DFT results

r2SCAN's bands with HSE06's correction to the gap (with spin-orbit coupling) predicts that BeGa2Te4 in I-4, #82 has a computed energy gap including spin-orbit interaction of 1.31 eV. r2SCAN's bands with HSE06's correction to the gap (with spin-orbit coupling) gives NaLiS in P4/nmm, #129 (temperature: 300, carriers: holes, doping: 19) a computed energy gap including spin-orbit interaction of 4.17 eV.